Simulation summary

When Cu11V6O26 (space group P-1) is calculated with DFT-r2SCAN, the molar heat capacity at constant volume at 50 K is 129 J/(mol K), the molar heat capacity at constant volume at 100 K is 353 J/(mol K), the molar heat capacity at constant volume at 200 K is 654 J/(mol K), the molar heat capacity at constant volume at 298 K is 808 J/(mol K), the molar heat capacity at constant volume at 600 K is 985 J/(mol K) and the molar heat capacity at constant volume at 1000 K is 1041 J/(mol K).
When Ba2Cu7(AsO4)6 (space group P-1) is calculated with DFT-r2SCAN, the molar heat capacity at constant volume at 50 K is 144 J/(mol K), the molar heat capacity at constant volume at 100 K is 343 J/(mol K), the molar heat capacity at constant volume at 200 K is 589 J/(mol K), the molar heat capacity at constant volume at 298 K is 729 J/(mol K), the molar heat capacity at constant volume at 600 K is 889 J/(mol K) and the molar heat capacity at constant volume at 1000 K is 940 J/(mol K).
We ran DFT-r2SCAN on yttrium iridate (Y2Ir2O7) (space group Fd-3m) and found that its molar heat capacity at constant volume at 50 K is 30 J/(mol K), its molar heat capacity at constant volume at 100 K is 85 J/(mol K), its molar heat capacity at constant volume at 200 K is 165 J/(mol K), its molar heat capacity at constant volume at 298 K is 209 J/(mol K), its molar heat capacity at constant volume at 600 K is 254 J/(mol K) and its molar heat capacity at constant volume at 1000 K is 267 J/(mol K).
When Mg8Rh4B (space group Fd-3m) is calculated with DFT-r2SCAN, the molar heat capacity at constant volume at 50 K is 74 J/(mol K), the molar heat capacity at constant volume at 100 K is 176 J/(mol K), the molar heat capacity at constant volume at 200 K is 263 J/(mol K), the molar heat capacity at constant volume at 298 K is 292 J/(mol K), the molar heat capacity at constant volume at 600 K is 316 J/(mol K) and the molar heat capacity at constant volume at 1000 K is 321 J/(mol K).
We ran DFT-r2SCAN on Cr3IrN (space group Pm-3m) and found that its molar heat capacity at constant volume at 50 K is 24.0 J/(mol K), its molar heat capacity at constant volume at 100 K is 59.5 J/(mol K), its molar heat capacity at constant volume at 200 K is 91.0 J/(mol K), its molar heat capacity at constant volume at 298 K is 104.5 J/(mol K), its molar heat capacity at constant volume at 600 K is 118.5 J/(mol K) and its molar heat capacity at constant volume at 1000 K is 122.5 J/(mol K).
We ran DFT-r2SCAN on Eu2BN2Br (space group R-3m) and found that its molar heat capacity at constant volume at 50 K is 48.0 J/(mol K), its molar heat capacity at constant volume at 100 K is 78.6 J/(mol K), its molar heat capacity at constant volume at 200 K is 107.4 J/(mol K), its molar heat capacity at constant volume at 298 K is 120.0 J/(mol K), its molar heat capacity at constant volume at 600 K is 136.2 J/(mol K) and its molar heat capacity at constant volume at 1000 K is 143.4 J/(mol K).
We ran r2SCAN+U on BiCrTiO6 (space group P42nm) and found that its molar heat capacity at constant volume at 50 K is 18.9 J/(mol K), its molar heat capacity at constant volume at 100 K is 59.4 J/(mol K), its molar heat capacity at constant volume at 200 K is 130.5 J/(mol K), its molar heat capacity at constant volume at 298 K is 169.2 J/(mol K), its molar heat capacity at constant volume at 600 K is 207.9 J/(mol K) and its molar heat capacity at constant volume at 1000 K is 217.8 J/(mol K).
We ran DFT-r2SCAN on ZnSc2Se4 (space group Fd-3m) and found that its molar heat capacity at constant volume at 50 K is 53.2 J/(mol K), its molar heat capacity at constant volume at 100 K is 114.1 J/(mol K), its molar heat capacity at constant volume at 200 K is 154.7 J/(mol K), its molar heat capacity at constant volume at 298 K is 165.2 J/(mol K), its molar heat capacity at constant volume at 600 K is 172.2 J/(mol K) and its molar heat capacity at constant volume at 1000 K is 173.6 J/(mol K).
When calcium hexaaluminate (CaAl12O19) (space group P63mc) is calculated with DFT-r2SCAN, the molar heat capacity at constant volume at 50 K is 29 J/(mol K), the molar heat capacity at constant volume at 100 K is 122 J/(mol K), the molar heat capacity at constant volume at 200 K is 352 J/(mol K), the molar heat capacity at constant volume at 298 K is 515 J/(mol K), the molar heat capacity at constant volume at 600 K is 704 J/(mol K) and the molar heat capacity at constant volume at 1000 K is 762 J/(mol K).
When Sr5V3O13 (space group P63/m) is calculated with DFT-r2SCAN, the molar heat capacity at constant volume at 50 K is 97 J/(mol K), the molar heat capacity at constant volume at 100 K is 216 J/(mol K), the molar heat capacity at constant volume at 200 K is 344 J/(mol K), the molar heat capacity at constant volume at 298 K is 407 J/(mol K), the molar heat capacity at constant volume at 600 K is 483 J/(mol K) and the molar heat capacity at constant volume at 1000 K is 508 J/(mol K).
When calcium titanate (CaTiO3) (space group P21/c) is calculated with DFT-r2SCAN, the molar heat capacity at constant volume at 50 K is 11.0 J/(mol K), the molar heat capacity at constant volume at 100 K is 36.5 J/(mol K), the molar heat capacity at constant volume at 200 K is 74.5 J/(mol K), the molar heat capacity at constant volume at 298 K is 94.5 J/(mol K), the molar heat capacity at constant volume at 600 K is 115.0 J/(mol K) and the molar heat capacity at constant volume at 1000 K is 121.0 J/(mol K). Experimentally, CaTiO3 (Pnma) has a heat capacity of 97.65 J/(mol K) (298 K).
We ran r2SCAN+U on Ca2NiCoSi4O12 (space group C2) and found that its molar heat capacity at constant volume at 50 K is 32 J/(mol K), its molar heat capacity at constant volume at 100 K is 120 J/(mol K), its molar heat capacity at constant volume at 200 K is 256 J/(mol K), its molar heat capacity at constant volume at 298 K is 336 J/(mol K), its molar heat capacity at constant volume at 600 K is 438 J/(mol K) and its molar heat capacity at constant volume at 1000 K is 474 J/(mol K).
When CaB4O6F2 (space group P-1) is calculated with DFT-r2SCAN, the molar heat capacity at constant volume at 50 K is 31 J/(mol K), the molar heat capacity at constant volume at 100 K is 72 J/(mol K), the molar heat capacity at constant volume at 200 K is 133 J/(mol K), the molar heat capacity at constant volume at 298 K is 179 J/(mol K), the molar heat capacity at constant volume at 600 K is 260 J/(mol K) and the molar heat capacity at constant volume at 1000 K is 296 J/(mol K).
We ran r2SCAN+rVV10 on barium triflate (BaC2S2O6F6) (space group C2/c) and found that its molar heat capacity at constant volume at 50 K is 87 J/(mol K), its molar heat capacity at constant volume at 100 K is 146 J/(mol K), its molar heat capacity at constant volume at 200 K is 221 J/(mol K), its molar heat capacity at constant volume at 298 K is 272 J/(mol K), its molar heat capacity at constant volume at 600 K is 357 J/(mol K) and its molar heat capacity at constant volume at 1000 K is 396 J/(mol K).
When Ga2Se2S (space group Cc) is calculated with DFT-r2SCAN, the molar heat capacity at constant volume at 50 K is 38.5 J/(mol K), the molar heat capacity at constant volume at 100 K is 75.5 J/(mol K), the molar heat capacity at constant volume at 200 K is 106.0 J/(mol K), the molar heat capacity at constant volume at 298 K is 115.5 J/(mol K), the molar heat capacity at constant volume at 600 K is 122.0 J/(mol K) and the molar heat capacity at constant volume at 1000 K is 124.0 J/(mol K).
We ran DFT-r2SCAN on Ba2La4CuPtO10 (space group Cmmm) and found that its molar heat capacity at constant volume at 50 K is 101 J/(mol K), its molar heat capacity at constant volume at 100 K is 218 J/(mol K), its molar heat capacity at constant volume at 200 K is 337 J/(mol K), its molar heat capacity at constant volume at 298 K is 385 J/(mol K), its molar heat capacity at constant volume at 600 K is 430 J/(mol K) and its molar heat capacity at constant volume at 1000 K is 443 J/(mol K).
We ran DFT-r2SCAN on YRhTeO6 (space group P-31c) and found that its molar heat capacity at constant volume at 50 K is 19.8 J/(mol K), its molar heat capacity at constant volume at 100 K is 60.3 J/(mol K), its molar heat capacity at constant volume at 200 K is 125.1 J/(mol K), its molar heat capacity at constant volume at 298 K is 164.7 J/(mol K), its molar heat capacity at constant volume at 600 K is 206.1 J/(mol K) and its molar heat capacity at constant volume at 1000 K is 217.8 J/(mol K).
We ran DFT-r2SCAN on Na3NbO4 (space group C2/m) and found that its molar heat capacity at constant volume at 50 K is 20.8 J/(mol K), its molar heat capacity at constant volume at 100 K is 68.0 J/(mol K), its molar heat capacity at constant volume at 200 K is 131.2 J/(mol K), its molar heat capacity at constant volume at 298 K is 160.0 J/(mol K), its molar heat capacity at constant volume at 600 K is 188.0 J/(mol K) and its molar heat capacity at constant volume at 1000 K is 195.2 J/(mol K).
When Ni3MnS4 (space group P-43m) is calculated with DFT-r2SCAN, the molar heat capacity at constant volume at 50 K is 35.2 J/(mol K), the molar heat capacity at constant volume at 100 K is 87.2 J/(mol K), the molar heat capacity at constant volume at 200 K is 152.0 J/(mol K), the molar heat capacity at constant volume at 298 K is 175.2 J/(mol K), the molar heat capacity at constant volume at 600 K is 192.8 J/(mol K) and the molar heat capacity at constant volume at 1000 K is 196.8 J/(mol K).
We ran DFT-r2SCAN on Cd2PCl2 (space group P21/c) and found that its molar heat capacity at constant volume at 50 K is 51.5 J/(mol K), its molar heat capacity at constant volume at 100 K is 84.0 J/(mol K), its molar heat capacity at constant volume at 200 K is 108.5 J/(mol K), its molar heat capacity at constant volume at 298 K is 116.5 J/(mol K), its molar heat capacity at constant volume at 600 K is 122.5 J/(mol K) and its molar heat capacity at constant volume at 1000 K is 124.0 J/(mol K).
We ran DFT-r2SCAN on K2SbB3O8 (space group P21/c) and found that its molar heat capacity at constant volume at 50 K is 39 J/(mol K), its molar heat capacity at constant volume at 100 K is 95 J/(mol K), its molar heat capacity at constant volume at 200 K is 169 J/(mol K), its molar heat capacity at constant volume at 298 K is 218 J/(mol K), its molar heat capacity at constant volume at 600 K is 295 J/(mol K) and its molar heat capacity at constant volume at 1000 K is 326 J/(mol K).
We ran r2SCAN+rVV10 on BaSrCa2Sb2O (space group I4mm) and found that its molar heat capacity at constant volume at 50 K is 65.1 J/(mol K), its molar heat capacity at constant volume at 100 K is 120.4 J/(mol K), its molar heat capacity at constant volume at 200 K is 156.1 J/(mol K), its molar heat capacity at constant volume at 298 K is 165.2 J/(mol K), its molar heat capacity at constant volume at 600 K is 172.2 J/(mol K) and its molar heat capacity at constant volume at 1000 K is 173.6 J/(mol K).
When vanadium tetrafluoride (VF4) (space group P21/c) is calculated with r2SCAN+U+rVV10, the molar heat capacity at constant volume at 50 K is 19.5 J/(mol K), the molar heat capacity at constant volume at 100 K is 48.0 J/(mol K), the molar heat capacity at constant volume at 200 K is 81.5 J/(mol K), the molar heat capacity at constant volume at 298 K is 98.5 J/(mol K), the molar heat capacity at constant volume at 600 K is 116.5 J/(mol K) and the molar heat capacity at constant volume at 1000 K is 121.5 J/(mol K). Measurements on VF4 (P21/c) find a heat capacity of 107 J/(mol K) (298.15 K).
We ran r2SCAN+rVV10 on Tl5Se2I (space group I4/mcm) and found that its molar heat capacity at constant volume at 50 K is 154.4 J/(mol K), its molar heat capacity at constant volume at 100 K is 185.6 J/(mol K), its molar heat capacity at constant volume at 200 K is 196.0 J/(mol K), its molar heat capacity at constant volume at 298 K is 197.6 J/(mol K), its molar heat capacity at constant volume at 600 K is 199.2 J/(mol K) and its molar heat capacity at constant volume at 1000 K is 199.2 J/(mol K).